Computed values

B3 BeSe, +1.5% shear strain between [001] and [110]
functional: r2SCAN
avg. NN distance r_NN: 2.228 Å
shortest Be–neighbor distance in the first coordination shell: 2.228 Å
maximum distance from Be to its first-shell neighbors: 2.247 Å

LiCa3Sb2H (Pnma)
functional: r2SCAN
magnitude of C_Q(H): 0.0031 MHz
highest ν_NQR(H): 0.003 MHz